Computed values

- TbPd2Ga (Pnma): r2SCAN imaginary dielectric function ε_2 (interband only) at 0.5 eV 58, imaginary dielectric function ε_2 (interband only) at 0.75 eV 35, imaginary dielectric function ε_2 (interband only) at 1 eV 33, imaginary dielectric function ε_2 (interband only) at 1.25 eV 26, imaginary dielectric function ε_2 (interband only) at 1.5 eV 23, imaginary dielectric function ε_2 (interband only) at 2 eV 19